Sr3As4 [Fdd2]
functional: r2SCAN+rVV10 and r2SCAN
frequency of the strongest IR mode: 149 cm^-1
absolute infrared intensity of the most intense band: 205 km/mol
combined IR intensity of all vibrational modes: 1250 km/mol
highest polar LO phonon frequency: 239 cm^-1

Th(SO₄)(TeO₃) [No. 14]
functional: r2SCAN+rVV10 and r2SCAN
frequency of the strongest IR mode: 1102 cm^-1
absolute infrared intensity of the most intense band: 1156 km/mol
combined IR intensity of all vibrational modes: 8392 km/mol
highest polar LO phonon frequency: 1263 cm^-1

cubic Na3SbSe4 [I-43m]
functional: r2SCAN+rVV10 and r2SCAN
frequency of the strongest IR mode: 157 cm^-1
absolute infrared intensity of the most intense band: 595 km/mol
combined IR intensity of all vibrational modes: 1242 km/mol
highest polar LO phonon frequency: 267 cm^-1

SrAu₂S₂ [No. 141]
functional: r2SCAN+rVV10 and r2SCAN
frequency of the strongest IR mode: 345 cm^-1
absolute infrared intensity of the most intense band: 268 km/mol
combined IR intensity of all vibrational modes: 817 km/mol
highest polar LO phonon frequency: 372 cm^-1

TbAgTe₂ [No. 113]
functional: r2SCAN+rVV10 and r2SCAN
frequency of the strongest IR mode: 146 cm^-1
absolute infrared intensity of the most intense band: 295 km/mol
combined IR intensity of all vibrational modes: 755 km/mol
highest polar LO phonon frequency: 172 cm^-1

Na₈SnSb₄ [No. 227]
functional: r2SCAN+rVV10 and r2SCAN
frequency of the strongest IR mode: 147 cm^-1
absolute infrared intensity of the most intense band: 1200 km/mol
combined IR intensity of all vibrational modes: 1798 km/mol
highest polar LO phonon frequency: 204 cm^-1

LaAlO₃ [No. 140]
functional: r²SCAN
frequency of the strongest IR mode: 424 cm^-1
absolute infrared intensity of the most intense band: 1637 km/mol
combined IR intensity of all vibrational modes: 4663 km/mol
highest polar LO phonon frequency: 729 cm^-1

ZnInGaTe₃S [No. 1]
functional: r2SCAN+rVV10 and r2SCAN
frequency of the strongest IR mode: 313 cm^-1
absolute infrared intensity of the most intense band: 404 km/mol
combined IR intensity of all vibrational modes: 1536 km/mol
highest polar LO phonon frequency: 333 cm^-1

LiCa3OsO6 [R-3c]
functional: r2SCAN and HSE06
frequency of the strongest IR mode: 607 cm^-1
absolute infrared intensity of the most intense band: 1779 km/mol
combined IR intensity of all vibrational modes: 9398 km/mol
highest polar LO phonon frequency: 734 cm^-1

orthorhombic CrVO₄
functional: r2SCAN+U and HSE06
frequency of the strongest IR mode: 655 cm^-1
absolute infrared intensity of the most intense band: 2099 km/mol
combined IR intensity of all vibrational modes: 6203 km/mol
highest polar LO phonon frequency: 1017 cm^-1

Fe₂C₂N₃H₃F₅ [No. 15]
functional: r2SCAN+U and HSE06
frequency of the strongest IR mode: 3422 cm^-1
absolute infrared intensity of the most intense band: 1229 km/mol
combined IR intensity of all vibrational modes: 4454 km/mol
highest polar LO phonon frequency: 3442 cm^-1

Cs₂PdI₂Cl₄ [No. 139]
functional: r2SCAN+rVV10 and r2SCAN
frequency of the strongest IR mode: 70 cm^-1
absolute infrared intensity of the most intense band: 591 km/mol
combined IR intensity of all vibrational modes: 1044 km/mol
highest polar LO phonon frequency: 346 cm^-1

MgGaAlTe₄ [No. 82]
functional: r2SCAN+rVV10 and r2SCAN
frequency of the strongest IR mode: 317 cm^-1
absolute infrared intensity of the most intense band: 503 km/mol
combined IR intensity of all vibrational modes: 1715 km/mol
highest polar LO phonon frequency: 332 cm^-1

beta-AgBiSe₂
functional: r²SCAN
frequency of the strongest IR mode: 62 cm^-1
absolute infrared intensity of the most intense band: 841 km/mol
combined IR intensity of all vibrational modes: 1722 km/mol
highest polar LO phonon frequency: 160 cm^-1

tetragonal perovskite TiSnO3 [P4mm]
functional: r²SCAN
frequency of the strongest IR mode: 284 cm^-1
absolute infrared intensity of the most intense band: 2538 km/mol
combined IR intensity of all vibrational modes: 6728 km/mol
highest polar LO phonon frequency: 917 cm^-1

Nd₃MnAlS₇ [No. 173]
functional: r2SCAN and HSE06
frequency of the strongest IR mode: 205 cm^-1
absolute infrared intensity of the most intense band: 839 km/mol
combined IR intensity of all vibrational modes: 6154 km/mol
highest polar LO phonon frequency: 496 cm^-1

C₁₆H₁₆CdN₆O₈ [No. 2]
functional: r2SCAN+rVV10 and r2SCAN
frequency of the strongest IR mode: 1604 cm^-1
absolute infrared intensity of the most intense band: 1953 km/mol
combined IR intensity of all vibrational modes: 10349 km/mol
highest polar LO phonon frequency: 3195 cm^-1

Tl2Cu2SnS4 [Ibam]
functional: r²SCAN
frequency of the strongest IR mode: 341 cm^-1
absolute infrared intensity of the most intense band: 453 km/mol
combined IR intensity of all vibrational modes: 2685 km/mol
highest polar LO phonon frequency: 360 cm^-1

GaN [No. 136]
functional: r²SCAN
frequency of the strongest IR mode: 493 cm^-1
absolute infrared intensity of the most intense band: 935 km/mol
combined IR intensity of all vibrational modes: 1785 km/mol
highest polar LO phonon frequency: 783 cm^-1
experiment: GaN (P63mc): zone-centre LO phonon 744 cm⁻¹ (298 K)

TaAsO₄ [No. 2]
functional: r²SCAN
frequency of the strongest IR mode: 557 cm^-1
absolute infrared intensity of the most intense band: 1226 km/mol
combined IR intensity of all vibrational modes: 8438 km/mol
highest polar LO phonon frequency: 944 cm^-1

LaMnSbO [No. 129]
functional: r2SCAN and HSE06
frequency of the strongest IR mode: 274 cm^-1
absolute infrared intensity of the most intense band: 1546 km/mol
combined IR intensity of all vibrational modes: 3013 km/mol
highest polar LO phonon frequency: 501 cm^-1

Li2HfO3 [C2/c]
functional: r²SCAN
frequency of the strongest IR mode: 206 cm^-1
absolute infrared intensity of the most intense band: 689 km/mol
combined IR intensity of all vibrational modes: 5090 km/mol
highest polar LO phonon frequency: 813 cm^-1

V₂O₅ [No. 2]
functional: r²SCAN
frequency of the strongest IR mode: 259 cm^-1
absolute infrared intensity of the most intense band: 1843 km/mol
combined IR intensity of all vibrational modes: 10929 km/mol
highest polar LO phonon frequency: 1038 cm^-1

SrCr(AsO₄)₂ [No. 12]
functional: r2SCAN+U and HSE06
frequency of the strongest IR mode: 734 cm^-1
absolute infrared intensity of the most intense band: 2777 km/mol
combined IR intensity of all vibrational modes: 11400 km/mol
highest polar LO phonon frequency: 934 cm^-1

LaMnCrO₆ [No. 163]
functional: r2SCAN+U and HSE06
frequency of the strongest IR mode: 445 cm^-1
absolute infrared intensity of the most intense band: 3412 km/mol
combined IR intensity of all vibrational modes: 11476 km/mol
highest polar LO phonon frequency: 741 cm^-1

Ag₃In₂GaSe₆ [No. 5]
functional: r2SCAN+rVV10 and r2SCAN
frequency of the strongest IR mode: 205 cm^-1
absolute infrared intensity of the most intense band: 276 km/mol
combined IR intensity of all vibrational modes: 1849 km/mol
highest polar LO phonon frequency: 252 cm^-1

MnAl2TiO6 [R3]
functional: r2SCAN+U and HSE06
frequency of the strongest IR mode: 512 cm^-1
absolute infrared intensity of the most intense band: 2087 km/mol
combined IR intensity of all vibrational modes: 9954 km/mol
highest polar LO phonon frequency: 806 cm^-1

orthorhombic La₂CuO₄
functional: PBEsol+U
frequency of the strongest IR mode: 214 cm^-1
absolute infrared intensity of the most intense band: 1918 km/mol
combined IR intensity of all vibrational modes: 5922 km/mol
highest polar LO phonon frequency: 690 cm^-1

KAgCO3 [Pcca]
functional: r²SCAN
frequency of the strongest IR mode: 1474 cm^-1
absolute infrared intensity of the most intense band: 1383 km/mol
combined IR intensity of all vibrational modes: 3235 km/mol
highest polar LO phonon frequency: 1559 cm^-1

perovskite SrHfS₃ [No. 62]
functional: r²SCAN
frequency of the strongest IR mode: 126 cm^-1
absolute infrared intensity of the most intense band: 553 km/mol
combined IR intensity of all vibrational modes: 4311 km/mol
highest polar LO phonon frequency: 385 cm^-1

K5La4Si4O16F [I-4]
functional: r²SCAN
frequency of the strongest IR mode: 879 cm^-1
absolute infrared intensity of the most intense band: 3079 km/mol
combined IR intensity of all vibrational modes: 18899 km/mol
highest polar LO phonon frequency: 982 cm^-1

LaCuSeS [No. 14]
functional: r²SCAN
frequency of the strongest IR mode: 220 cm^-1
absolute infrared intensity of the most intense band: 309 km/mol
combined IR intensity of all vibrational modes: 1381 km/mol
highest polar LO phonon frequency: 302 cm^-1